Computed values

## B₄C₁₇Ti₁₄W₄ in R3̄m
DFT-PBEsol results
magnetic moment: 0.00 μB/formula unit

## O₆RhSr₃ in C2/m
DFT (r2SCAN) results
magnetic moment: 0.00 μB/formula unit

## InMnY₄ in F4̄3m
DFT-PBE results
remark: another spin order may be lower
magnetic moment: 1.60 μB/formula unit

## CaO₅Sr₄ in R3̄m
DFT (r2SCAN) results
magnetic moment: 0.00 μB/formula unit